At the DD-RSH-CAM level, an O_F center in rutile-type zinc difluoride (remark: further charges may be stable) shows a charge-state transition level (+/0) referenced to the VBM of 2.30 eV, a charge-state transition level (+/0) under the CBM of 7.98 eV, a charge-state transition level (0/-) referenced to the VBM of 6.69 eV and a charge-state transition level (0/-) under the CBM of 3.59 eV. According to r2SCAN+rVV10, LaBi(100) [Fm-3m]/MgWO4(010) [P2/c] (remark: this method failed a lab check: work of separation) has an ideal work of separation (W_sep) of 0.98 J/m². At the HSE06 level, the lithium lead magnesium oxide Li2PbMgO4 [I-4m2] shows a computed energy gap of 2.53 eV. At the rev-vdW-DF2 level, SrSb2 [P21/m] shows a V/N of 31.4 Å3/atom.